Computed values

compound; symmetry; method; result
trigonal SrMnSeO₆; P312; r²SCAN+U and HSE06; "electronic dielectric constant 3.96; lattice contribution to the static dielectric constant 6.62; index of refraction (n) 1.99; birefringence Δn 0.370; sub-bandgap reflectance 0.110; clamped-ion polarisability 13.4 Å³ per formula unit"
cubic Cs₃BiSe₃; P2₁3; hybrid DFT (HSE06); "electronic dielectric constant 3.97; index of refraction (n) 1.99; birefringence Δn 0.000; sub-bandgap reflectance 0.110; clamped-ion polarisability 34.8 Å³ per formula unit"
monoclinic SnMoF₆; C2/m; hybrid DFT (HSE06); "electronic dielectric constant 2.58; index of refraction (n) 1.60; birefringence Δn 0.017; sub-bandgap reflectance 0.054; clamped-ion polarisability 12.3 Å³ per formula unit"
hexagonal Ba₅Ta₂O₉Cl₂; P6₃/mmc; hybrid DFT (HSE06); "electronic dielectric constant 3.12; index of refraction (n) 1.77; birefringence Δn 0.051; sub-bandgap reflectance 0.077; clamped-ion polarisability 38.1 Å³ per formula unit"